r2SCAN predicts that BaGeInMg2 [I4mm] has an energy above the ground-state hull of 13 meV per atom, a cohesive energy per atom of 2.84 eV/atom, an electronic density of states at the Fermi level N(EF) of 0.28 per eV per atom, a bare Sommerfeld coefficient of 3.25 mJ/(mol K²) and a D_calc of 4.57 g/cm3.